C10H15N3O8 in P1, at 2 GPa | DFT-LDA | calculated band-gap energy: 4.12 eV
SrZnPd2Ga in I-4m2, No. 119 | GGA-PBEsol (remark: doubtful) | c-axis Drude plasma frequency: 4.326 eV | c-axis resistivity scaling figure of merit (ρ0λ): 19.17 10⁻¹⁶ Ω m²